DFT results

When NdRhCu (Imma) is calculated with DFT (r2SCAN), the product λ⟨ω²⟩ of EPC constant and mean square phonon frequency in r2SCAN, with any SOC correction is 39 meV² and the logarithmic average phonon frequency ω$_{log}$ in r2SCAN, including any spin-orbit correction is 9.7 meV.